- Hg₅Mg₂Te₇ (R3̄m): r²SCAN volume of the conventional unit cell (hexagonal axes) 1172 Å³, number of atoms in the cell 42, volume per atom 27.90 Å³
- Fe₂TaNbO₈ (Imm2): PBE+U volume of the conventional unit cell 276.5 Å³, number of formula units Z 2
- Y6Au4AlGa (I4/mmm): HSE volume of the conventional unit cell 558.4 Å³, number of formula units Z 2, volume per atom 23.27 Å³
- MgFeIr₆ (P4/mmm): r²SCAN volume of the conventional unit cell (Z = 1) 113.0 Å³, volume per atom 14.12 Å³
- SrSe (R3m): GGA-PBEsol volume of the conventional unit cell (hexagonal axes, 12 atoms) 361.5 Å³
- Ca₂Sr₆NiPd (Amm2): HSE volume of the conventional unit cell 870.6 Å³, number of atoms in the cell 20
- A15 Nb₃Ir: GGA-PBEsol volume of the conventional unit cell (Z = 2) 133.5 Å³
- ZrTiO₄ (I4̄m2): CHGNet 0.3.0 (machine-learned potential) volume of the conventional unit cell (12 atoms) 159.4 Å³
- orthorhombic SiS₂: PET-MAD-S 1.6+D3(BJ) (machine-learned potential) volume of the conventional unit cell 295.7 Å³, number of atoms in the cell 12
- InSeS (C2/m): PET-MAD-S 1.6+D3(BJ) (machine-learned potential) volume of the conventional unit cell 277.5 Å³, number of formula units Z 4, volume per atom 23.12 Å³
- Mg₃Fe₂H₁₄ (P3̄): r²SCAN volume of the conventional unit cell 133.0 Å³, number of atoms in the cell 19
- V2AuCu (P4/mmm): r²SCAN+SOC volume of the conventional unit cell (4 atoms) 54.93 Å³